Calculated properties

According to DFT-PBEsol, FeNaP [P4/nmm] has a unit cell volume of 94.25 Å³ and a number of atoms in the cell of 6.